First-principles data

ordered Hf0.6Zr0.4S1.2Se0.8 [P3m1], at 1 GPa by PET-OMat-S+D3(BJ) (machine-learned potential) -> lowest optical phonon frequency at Γ (imaginary shown as negative) 17.56 cm-1
V15WFe4 [P4/mmm] by r²SCAN -> V_zz(W) 14.9 ×10²¹ V/m², asymmetry parameter η of the W EFG tensor 0.00
Al2Pd9Sb [P4/mmm] by r²SCAN -> plasma energy ħω_p 3.44 eV, square root of the mean-square Fermi velocity 3.27 ×10⁵ m/s, interconnect figure of merit ρλ 16.2 ×10⁻¹⁶ Ω m², smallest intraband plasma frequency 3.25 eV, maximum plasma energy ħω_p 3.54 eV, resistivity–mean free path product along the best axis 16.1 ×10⁻¹⁶ Ω m²
AsCd2O6Y [R3] by PBEsol -> computed lowest direct bandgap 1.889 eV
Ba2NiO6Ru [Fm-3m] by r2SCAN+U -> on-site magnetic moment m_Ni 1.73 Bohr magnetons, on-site magnetic moment m_Ru 1.10 Bohr magnetons, on-site magnetic moment m_O 0.11 Bohr magnetons
As4CdGa4S [R3m], T/K = 300 by r²SCAN -> lattice thermal conductivity κ_L 16 W/mK, isotopically pure lattice thermal conductivity 16 W/mK, lattice thermal conductivity at a crystallite size of 100 nm 7.6 W/mK, lattice thermal diffusivity 9.7 mm²/s, heat capacity at constant volume (C_v) 1.66 MJ/(m³ K), heat-capacity-weighted anharmonic linewidth (% of frequency) 0.70
InPt2SbSr [P2_1/m], (0 1 0) facet, 4.5-Å-thick slab by TM (remark: doubtful: it includes the strain energy of another functional's geometry) -> surface energy γ 0.90 J m⁻²
rutile GeO2 [P42/mnm], As on Ge's site next to N on O's site by HSE06 (remark: As_Ge–N_O(+6) may not be converged; the host may rearrange around As_Ge–N_O(+6); N_O(+5) can rearrange into a lower defect; N_O(+5) may not be converged; the host may rearrange around N_O(+5)) -> binding energy of the complex (> 0 is attractive) for As_Ge^+1 + N_O^+5 ⇌ (As_Ge–N_O)^+6 -0.76 eV
tellurium disulfide (TeS2) [C2], nanosheet, 2 ML by HSE06+D3 -> surface IP 6.19 eV
AgAlY2 [Fm-3m] by r²SCAN -> occupation n_4d per Y atom 2.1, centre of gravity of the occupied Y 4d states with respect to the Fermi energy -1.96 eV, occupation n_4d per Ag atom 9.7, centre of gravity of the occupied Ag 4d states with respect to the Fermi energy -5.13 eV, occupation n_3p per Al atom 2.7, centre of gravity of the occupied Al 3p states with respect to the Fermi energy -1.68 eV
Ag3As11 [Cm], +2% biaxial strain in the (001) plane by r²SCAN -> lowest optical phonon frequency at Γ (imaginary shown as negative) 36.17 cm-1
Ca2Rh3PdGe4 [P-4m2] by r²SCAN -> computed band gap E_g 0.00 eV
Ga2P4Sr3 [C2/c], Fe_Ga center by r2SCAN with HSE06 band edges -> E_ZPL (hole capture, initial charge -1) 0.93 eV, structural relaxation energy after a defect of charge -1 captures a hole 0.23 eV, avg. phonon energy (h⁺ capture at q = -1) 27 meV, lower bound on the HR factor for hole capture at charge -1 8.5, classical barrier for nonradiative hole capture in charge state -1 0.54 eV, free-to-bound emission peak (radiative hole capture, initial q = -1) 0.70 eV
HfSe6Zr2 [P-3m1] by HSE06 + spin-orbit coupling -> intrinsic S at 600 K 54 μV/K, intrinsic S at 900 K 18 μV/K
tin niobate (SnNb2O6) [R3], electrons in the conduction band by r2SCAN + spin-orbit coupling (remark: The electrons are so heavy that they may hop rather than move in bands, which the calculation assumes) -> Seebeck coefficient α for a doping density of 1e+18/cm³ at 900 K -793 μV/K, Seebeck coefficient α for a doping density of 1e+19/cm³ at 900 K -595 μV/K, Seebeck coefficient α for a doping density of 1e+20/cm³ at 900 K -396 μV/K, Seebeck coefficient α for a doping density of 1e+21/cm³ at 900 K -200 μV/K
CTi2VZn [P4/mmm] by r²SCAN -> largest magnetic moment from the spin density integrated over an atomic sphere 1.02 Bohr magnetons